Simulation summary

Calculations on cubic AuZn(100) grown on rhombohedral Sb₂TeSe₂(0001) with r2SCAN+rVV10 yield a d_min (film–substrate) of 2.67 angstrom.